Computed values

| crystal | space group | functional | plasma frequency [eV] | rms Fermi velocity [×10⁵ m/s] | resistivity times mean free path [×10⁻¹⁶ Ω m²] | lowest plasma frequency [eV] | highest plasma frequency [eV] | resistivity times mean free path along best axis [×10⁻¹⁶ Ω m²] |
|---|---|---|---|---|---|---|---|---|
| Y₆NiCu₂ | Immm | r²SCAN | 1.79 | 1.86 | 30.9 | 1.47 | 1.98 | 26.9 |
| Mg₃NiPd₂In₃ | P6̄2m | r²SCAN | 5.51 | 7.78 | 13.3 | 5.27 | 5.63 | 13.2 |
| BaCaNi3 | P3m1 | r²SCAN+rVV10 | 2.85 | 3.48 | 24.1 | 2.25 | 3.11 | 19.9 |
| Ca₂RhGe₂ | P4/mbm | r²SCAN | 2.66 | 4.03 | 28.7 | 2.60 | 2.70 | 28.0 |
| Sm9Sb5O5 | P4/n | r²SCAN | 2.14 | 4.13 | 48.2 | 1.08 | 2.51 | 36.2 |
| Sc₂IrSi₃ | Cm | r²SCAN | 3.55 | 3.82 | 16.2 | 2.97 | 4.01 | 12.6 |
| LaYZn₂In₂ | P3̄m1 | r²SCAN | 3.35 | 4.24 | 21.7 | 2.16 | 3.81 | 17.9 |
| CoRuSb6 | C2/m | r²SCAN | 1.89 | 2.31 | 36.8 | 1.72 | 2.08 | 32.3 |
| Au₃Sb₂ | Ibam | r²SCAN | 5.83 | 8.39 | 12.8 | 4.76 | 6.92 | 9.47 |
| Ti4CNS2 | P-3m1 | r²SCAN | 3.72 | 3.94 | 14.9 | 3.26 | 3.93 | 13.3 |
| ZrTi2 | Cmcm | r²SCAN | 2.44 | 2.26 | 20.0 | 2.33 | 2.54 | 19.5 |
| La₂Pt₄CuAs₃ | P4̄m2 | r²SCAN | 3.45 | 4.48 | 20.0 | 1.97 | 3.99 | 15.3 |
| ZrTiN2 | P4/mmm | r²SCAN | 7.66 | 7.73 | 6.64 | 7.64 | 7.69 | 6.50 |
| Sc₅Mg₄Zn₂ | Pbam | r²SCAN | 2.51 | 2.53 | 22.0 | 1.74 | 3.44 | 13.4 |
| LaCoB | P4/nmm | r²SCAN+rVV10 | 3.23 | 3.79 | 18.2 | 2.47 | 3.55 | 15.2 |
| BaSr₂Ni | Pnna | r²SCAN | 1.35 | 2.67 | 77.7 | 1.14 | 1.52 | 57.8 |